formula, space group, functional, energy below which phonons contribute half of the electrical resistivity at 77 K [meV]
IrLaSi, #198, DFT-r2SCAN, 8.2
Ge2Ni2Sr, #139, DFT-r2SCAN, 6.1
shandite-type Ni3Sn2S2, R-3m, DFT-r2SCAN, 12